{"formula": "InGaN2", "sg": "P-6m2, No. 187", "xc": "GFN1-xTB (tight binding)", "volume of the unit cell [Å³]": 58.46, "number of formula units Z": 1}
{"formula": "Pt2Br3F5", "sg": "P2/c, No. 13", "xc": "rev-vdW-DF2", "volume of the unit cell [Å³]": 376.4, "number of atoms in the cell": 20}
{"formula": "BaTiF6", "sg": "Fm-3m, No. 225", "xc": "PET-MAD-S 1.6 (machine-learned potential)", "cell volume (Z = 4) [Å³]": 721.2}
{"formula": "Ti3NiSi4", "sg": "Pm, No. 6", "xc": "PET-OMat-S (machine-learned potential)", "unit cell volume [Å³]": 113.8, "number of formula units Z": 1, "volume per atom [Å³]": 14.22}
{"formula": "In3Ag5", "sg": "Pm, No. 6", "xc": "SevenNet-0 (machine-learned potential)", "cell volume (8 atoms) [Å³]": 163.0, "volume per atom [Å³]": 20.37}
{"formula": "Mg2La", "sg": "Cmcm, No. 63", "xc": "PET-MAD-S 1.6 (machine-learned potential)", "unit cell volume (Z = 4) [Å³]": 337.7, "volume per atom [Å³]": 28.14}
{"formula": "Cs3SF", "sg": "Pm-3m, No. 221", "xc": "DFT-PBE", "cell volume [Å³]": 187.5, "number of atoms in the cell": 5, "volume per atom [Å³]": 37.51}
{"formula": "TiZrSeTe3", "sg": "P3m1, No. 156", "xc": "r²SCAN+rVV10", "cell volume [Å³]": 170.2, "number of formula units Z": 1}
{"formula": "MoCoSi", "sg": "Pnma, No. 62", "xc": "DFT-PBE", "unit-cell volume [Å³]": 151.4, "number of atoms in the cell": 12}
{"formula": "Ag2NiInF7", "sg": "Imma, No. 74", "xc": "PBE+U", "unit cell volume (44 atoms) [Å³]": 653.0, "volume per atom [Å³]": 14.84}
{"formula": "NaIn3P2Te2", "sg": "P-4m2", "xc": "DFT-PBEsol", "unit-cell volume [Å³]": 246.1, "number of formula units Z": 1}
{"formula": "InGa4As5", "sg": "I-4, No. 82", "xc": "PET-OMAD-S (machine-learned potential)", "unit cell volume (20 atoms) [Å³]": 474.6, "volume per atom [Å³]": 23.73}
{"formula": "SrAuGe3", "sg": "I4mm, No. 107", "xc": "DFT-r2SCAN", "unit cell volume [Å³]": 216.8, "number of atoms in the cell": 10}
{"formula": "Ba3HfTi2O9", "sg": "P-3m1, No. 164", "xc": "DFT-HSE06", "unit-cell volume (15 atoms) [Å³]": 197.9}
{"formula": "Si3Ge", "sg": "P-4m2", "xc": "DFT (LDA)", "unit cell volume [Å³]": 82.13, "number of formula units Z": 1, "volume per atom [Å³]": 20.53}
{"formula": "Ni2Pd5Cu4Au", "sg": "P-3m1", "xc": "DFT-r2SCAN", "cell volume V [Å³]": 160.8, "number of atoms in the cell": 12}